With DFT-HSE06, we obtain for SmCrTeO6 (P-31c) (remark: 4f moments left out) a net magnetic moment of 0.00 μB per formula unit.

With r2SCAN+rVV10, we obtain for monoclinic sodium barium silver arsenide Na15Ba12AgAs16 (Cm) a net magnetic moment of 0.00 μB per formula unit.

With r2SCAN+rVV10, we obtain for tetragonal barium iridium indium nitride Ba2IrInN (P4/mmm) a net magnetic moment of 0.00 μB per formula unit.

Calculations on triclinic gold vanadium chloride AuVCl6 (P-1) with r2SCAN+U+rVV10 (remark: the magnetic order is undecided) yield a net magnetic moment of 2.0 μB per formula unit.

With DFT-r2SCAN, we obtain for rhombohedral intermetallic Ru2Ir5 (R-3m) a net magnetic moment of 0.00 μB per formula unit.

With DFT-r2SCAN, we obtain for monoclinic ZnGaGeN3 (P21) a net magnetic moment of 0.00 μB per formula unit.

With DFT-HSE06, we obtain for rhombohedral sodium niobium oxide Na2Nb4O11 (R-3c) a net magnetic moment of 0.00 μB per formula unit.

With r2SCANh, we obtain for cubic Laves phase ZrZn2 a net magnetic moment of 1.07 μB per formula unit.

Calculations on LaScSiH (I4/mmm) with DFT-r2SCAN yield a net magnetic moment of 0.00 μB per formula unit.

With r2SCAN+rVV10, we obtain for triclinic Ni2TeS2 (P-1) (remark: the magnetic order is undecided) a net magnetic moment of 0.31 μB per formula unit.

With r2SCAN+U, we obtain for orthorhombic NiSbO2 (C2221) a net magnetic moment of 0.00 μB per formula unit.

With DFT-r2SCAN, we obtain for rhombohedral titanium tin boride Ti2SnB (R3m) a net magnetic moment of 0.00 μB per formula unit.